Calculated properties

* zinc-blende magnesium selenide (MgSe) in F$\bar{4}$3m, at 1.5 GPa: DFT (LDA) mean linear thermal expansion coefficient at 300 K 2.255 10⁻⁶/K, mean Grüneisen parameter at 300 K 0.253, heat capacity at constant pressure at 300 K 45.50 J/(mol K), entropy at 298.15 K 65.10 J/(mol K); vs measured: MgSe (phase not stated) at ambient pressure: standard entropy 62.8 J/(mol K) (298 K); MgSe (rock salt, Fm-3m) at ambient pressure: heat capacity 47.98 J/(mol K) (298 K)
* tetragonal Co$_{14}$IrPt in P4/mmm: DFT-r2SCAN energy above hull 25 meV/atom, cohesive energy 4.94 eV/atom, states at Fermi level 0.75 per eV per atom, unenhanced Sommerfeld coefficient 28.2 mJ/(mol K²), density 10.96 g/cm³, formation energy with spin-orbit coupling -0.004 eV/atom
* CsVSe3 in C2221: r2SCAN+rVV10 energy above hull 13 meV/atom, cohesive energy 3.80 eV/atom, states at Fermi level 0.24 per eV per atom, unenhanced Sommerfeld coefficient 2.85 mJ/(mol K²), density 5.01 g/cm³
* Y2Rh12Ge7 in P-6: DFT-r2SCAN energy above hull 0.0 meV/atom, cohesive energy 5.55 eV/atom, states at Fermi level 0.34 per eV per atom, unenhanced Sommerfeld coefficient 16.6 mJ/(mol K²), density 9.75 g/cm³
* Y2Rh3Au in R-3m: DFT-r2SCAN energy above hull 84 meV/atom, cohesive energy 5.39 eV/atom, states at Fermi level 0.76 per eV per atom, unenhanced Sommerfeld coefficient 10.74 mJ/(mol K²), density 10.36 g/cm³, formation energy with spin-orbit coupling -0.744 eV/atom
* cubic Rh$_2$CuGa in Fm$\bar{3}$m: DFT-r2SCAN lowest optical phonon at the zone centre (negative if imaginary) 176.0 cm⁻¹, mean linear thermal expansion coefficient at 300 K 10.12 10⁻⁶/K, mean Grüneisen parameter at 300 K 2.142, heat capacity at constant pressure at 300 K 97.88 J/(mol K), entropy at 298.15 K 129.80 J/(mol K)
* orthorhombic LiCl·H$_2$O in Cmcm: DFT-r2SCAN vibrational entropy (50 K) 7.0 J/(mol K), vibrational entropy (100 K) 27.0 J/(mol K), vibrational entropy (200 K) 64.5 J/(mol K), vibrational entropy (298 K) 94.0 J/(mol K), vibrational entropy (600 K) 156.0 J/(mol K), vibrational entropy (1000 K) 208.0 J/(mol K); vs measured: LiCl(H2O) (phase not stated): standard entropy 103.76 J/(mol K)
* ScHf2Ni4Ge4 in Immm: DFT-r2SCAN energy above hull 0.0 meV/atom, cohesive energy 5.35 eV/atom, states at Fermi level 0.54 per eV per atom, unenhanced Sommerfeld coefficient 13.9 mJ/(mol K²), density 9.47 g/cm³, formation energy with spin-orbit coupling -0.728 eV/atom
* Mg6Sn3Bi in Cmc21: DFT-r2SCAN energy above hull 120 meV/atom, cohesive energy 2.37 eV/atom, states at Fermi level 0.34 per eV per atom, unenhanced Sommerfeld coefficient 8.0 mJ/(mol K²), density 4.41 g/cm³, formation energy with spin-orbit coupling -0.138 eV/atom
* NiPt7Cu4 in P-3m1: DFT-r2SCAN energy above hull 23 meV/atom, cohesive energy 5.14 eV/atom, states at Fermi level 0.60 per eV per atom, unenhanced Sommerfeld coefficient 17.0 mJ/(mol K²), density 16.73 g/cm³, formation energy with spin-orbit coupling -0.131 eV/atom
* a-Co$_{88}$B$_{12}$: DFT-r2SCAN (remark: a learned potential made the glass) vibrational entropy at 300 K 3.27 k_B per atom, zero-point energy 43.7 meV/atom
* AgBiSCl2 in Cmcm: PET-OMAD-S (machine-learned potential) lowest optical phonon at the zone centre (negative if imaginary) 32.09 cm⁻¹, mean linear thermal expansion coefficient at 300 K 20.92 10⁻⁶/K, mean Grüneisen parameter at 300 K 1.552, heat capacity at constant pressure at 300 K 122.35 J/(mol K), entropy at 298.15 K 207.05 J/(mol K)
* tetragonal palladous oxide (PdO) in P4$_2$/mmc: PBEsol+DMFT electronic heat capacity coefficient γ 1.080 mJ/(mol K²)
* hexagonal Fe$_3$PbSi$_2$ in P$\bar{6}$m2: PBEsol+DMFT electronic heat capacity coefficient γ 157.92 mJ/(mol K²)
* HfAgZn2 in Cmcm: DFT-r2SCAN energy above hull 127 meV/atom, cohesive energy 3.13 eV/atom, states at Fermi level 0.52 per eV per atom, unenhanced Sommerfeld coefficient 4.88 mJ/(mol K²), density 10.37 g/cm³, formation energy with spin-orbit coupling -0.088 eV/atom
* rhombohedral SbAs (antimony arsenide) in R3m: r2SCAN+rVV10 energy above hull 0.0 meV/atom, cohesive energy 2.94 eV/atom, states at Fermi level 0.09 per eV per atom, unenhanced Sommerfeld coefficient 0.42 mJ/(mol K²), density 6.31 g/cm³, formation energy with spin-orbit coupling -0.009 eV/atom; vs measured: SbAs (hexagonal, R-3m): density 6 g/cm³ (298 K)